First-principles data

r²SCAN gives CaLa2InN (space group P4/mmm) a unit cell volume (Z = 1) of 130.7 Å³.

r²SCAN gives NbCa$_{5}$O$_{6}$ (space group C2/m, #12) a unit cell volume (Z = 2) of 312.5 Å³.

LDA gives half-Heusler BiCuMg (space group F-43m, #216) a unit cell volume (12 atoms) of 244.7 Å³ and a volume per atom of 20.39 Å³.

r²SCAN gives Cr3Fe3GeAs2 (space group P-62m) a unit cell volume of 128.1 Å³ and a number of formula units Z of 1.

optB86b-vdW predicts that MoAs$_{2}$Te$_{2}$ (space group P3m1, #156) has a cell volume (5 atoms) of 127.5 Å³ and a volume per atom of 25.50 Å³.

r²SCAN+rVV10 gives orthorhombic VCaO$_{3}$ a unit cell volume of 209.8 Å³ and a number of atoms in the cell of 20.

r²SCAN gives Sn$_{4}$TiO$_{10}$ (space group P-1, #2) a cell volume of 352.5 Å³, a number of formula units Z of 2 and a volume per atom of 11.75 Å³.

rVV10 predicts that SnHgSe$_{2}$ (space group P4/mmm, #123) has a unit cell volume of 107.1 Å³ and a number of atoms in the cell of 4.

GGA-PBEsol predicts that GaCo$_{8}$ (space group I4/mmm, #139) has a unit-cell volume (18 atoms) of 191.2 Å³.

r²SCAN gives Gd$_{8}$Si$_{4}$O$_{19}$ (space group P2$_{1}$, #4) a unit cell volume (62 atoms) of 819.0 Å³.

r²SCAN+rVV10 predicts that AlSe (space group P63/mmc) has a unit-cell volume of 200.3 Å³ and a number of atoms in the cell of 8.

r²SCAN gives Ti$_{4}$Sc$_{2}$N$_{5}$ (space group C2/m, #12) a cell volume of 241.3 Å³ and a number of formula units Z of 2.